Computed values

## monoclinic Y2OTe2 (C2/m)
r²SCAN+rVV10 results
Vzz at the O nucleus: 0.22 ×10²¹ V/m²
quadrupole asymmetry parameter for oxygen: 0.55
absolute value of the nuclear quadrupole coupling constant of oxygen: 0.139 MHz
highest ν_NQR(O): 0.040 MHz

## orthorhombic RbEuHgSe3 (Cmcm)
r²SCAN+rVV10 results
Vzz at the Rb nucleus: 0.84 ×10²¹ V/m²
absolute value of the nuclear quadrupole coupling constant of rubidium: 2.72 MHz
highest ν_NQR(Rb): 1.37 MHz

## orthorhombic YIrZn (Pnma)
r2SCAN meta-GGA results
Vzz at the Y nucleus: 3.59 ×10²¹ V/m²
quadrupole asymmetry parameter for yttrium: 0.31
Vzz at the Zn nucleus: -3.01 ×10²¹ V/m²
quadrupole asymmetry parameter for zinc: 0.64
absolute value of the nuclear quadrupole coupling constant of zinc: 8.86 MHz
highest ν_NQR(Zn): 2.49 MHz

## Ag8SeF6 (R-3)
r2SCAN meta-GGA results
Vzz at the Se nucleus: 12.3 ×10²¹ V/m²
quadrupole asymmetry parameter for selenium: 0.00
Vzz at the F nucleus: 5.39 ×10²¹ V/m²
quadrupole asymmetry parameter for fluorine: 0.44

## MnFe5(PO4)6 (P1)
r²SCAN+U results
Vzz at the Mn nucleus: -8.91 ×10²¹ V/m²
quadrupole asymmetry parameter for manganese: 0.27
absolute value of the nuclear quadrupole coupling constant of manganese: 71.1 MHz
highest ν_NQR(Mn): 21.0 MHz

## hexagonal Ca2Zn2I (P6_3/mmc)
r²SCAN+rVV10 results
Vzz at the Ca nucleus: 0.54 ×10²¹ V/m²
quadrupole asymmetry parameter for calcium: 0.00
absolute value of the nuclear quadrupole coupling constant of calcium: 0.536 MHz
highest ν_NQR(Ca): 0.115 MHz
Vzz at the Zn nucleus: 3.64 ×10²¹ V/m²
quadrupole asymmetry parameter for zinc: 0.00

## trigonal RbScGeCl6 (P312)
r²SCAN+rVV10 results
Vzz at the Rb nucleus: -1.91 ×10²¹ V/m²
quadrupole asymmetry parameter for rubidium: 0.00
absolute value of the nuclear quadrupole coupling constant of rubidium: 6.16 MHz
highest ν_NQR(Rb): 3.08 MHz
Vzz at the Sc nucleus: -0.16 ×10²¹ V/m²
quadrupole asymmetry parameter for scandium: 0.00

## rhombohedral Li2SrPbCl6 (R3)
r²SCAN+rVV10 results
Vzz at the Sr nucleus: 3.32 ×10²¹ V/m²
quadrupole asymmetry parameter for strontium: 0.00
absolute value of the nuclear quadrupole coupling constant of strontium: 24.5 MHz
highest ν_NQR(Sr): 4.08 MHz
Vzz at the Pb nucleus: 4.45 ×10²¹ V/m²
quadrupole asymmetry parameter for lead: 0.00